compound, symmetry, functional, result
Ta2HfCaO8, "P2, no. 3", PBE, unit cell volume 152.9 Å³; number of atoms in the cell 12; volume per atom 12.74 Å³
Ba2Cu3S5, Cmmm, r2SCAN, unit cell volume (20 atoms) 479.8 Å³